r2SCAN meta-GGA gives yttrium chromate(V) (space group I41/amd, tetragonal) a spin magnetic moment of Cr of 0.81 μ_B. r2SCAN meta-GGA predicts that CuSr3Zn2 (space group Pnma, orthorhombic) has a mean Sr Bader volume of 24.9 Å^3, a mean Cu Bader volume of 28.0 Å^3 and a mean Zn Bader volume of 41.1 Å^3. r2SCAN meta-GGA predicts that strontium thioaluminate (space group Cccm, orthorhombic) has a mean Sr Bader volume of 19.6 Å^3, a mean Al Bader volume of 5.1 Å^3 and a mean S Bader volume of 33.3 Å^3. r2SCAN+rVV10 gives TlYGeCl6 (space group P312) a m* of holes parallel to the (001) plane of 1.9 m₀ and a c-axis hole effective mass of 2.2 m₀. GGA-PBEsol gives As2In4PSb (space group I-42m, tetragonal) a bulk modulus B_0 of 54 GPa. r2SCAN meta-GGA gives Ba2Ge5Si3O18 (space group P-6) a band gap pressure coefficient of 56.3 meV/GPa, a theoretical bandgap volume deformation potential α_V of -7.00 eV, a theoretical dE_g^dir/d ln V of -7.14 eV and a bulk modulus under hydrostatic loading of 124 GPa. r2SCAN+rVV10 with HSE06 band edges predicts that Bi2GeO5(110) (Cmc21) deposited on silicon(100) (Fd-3m), lattice match 2 has a barrier height for holes going from the film to the substrate of -2.15 eV and a barrier height for electrons going from the substrate to the film of 0.267 eV. r2SCAN, from the Fermi surface predicts that Nb3Se2Te6W (space group Imm2, orthorhombic) has an average plasma frequency of 2.19 eV. r2SCAN+rVV10 gives AuSn2 (space group P-3m1, trigonal) a density ρ of 9.93 g/cm3, a formation energy ΔE_cp relative to the most competing phases of 39 meV/atom, an E_coh of 3.65 eV/atom and an electronic density of states at the Fermi level N(E_F) of 0.39 per eV per atom. In the lab, AuSn2 (Pbca) shows a density of 10.168 g/cm³ (296.9 K, specific gravity of alloy at this composition). r2SCAN+U shifted to the HSE06 gap gives Cr2ReO6 (space group P42/mnm) a zero-frequency electronic refractive index of 2.74, an electronic part of the relative permittivity (ε_el) of 7.51, a refractive index at a wavelength of 589 nm of 3.04, a zero-frequency electronic birefringence Δn(0) of 0.114, an optical anisotropy Δn (589 nm) of 0.214 and a direct absorption onset at α = 1 μm⁻¹ of 1.86 eV. GGA-PBEsol gives Na2CdZnF6 (space group Fm-3m) an effective mass of electrons of 0.46 m₀. r2SCAN meta-GGA gives AsSc2Se (space group Imma, orthorhombic) (spin-orbit: if heavy) an Allen–Dynes logarithmic average frequency of 21.2 meV and a λ_ep⟨(ħω)²⟩ in r²SCAN, including any correction for spin–orbit coupling of 153 meV².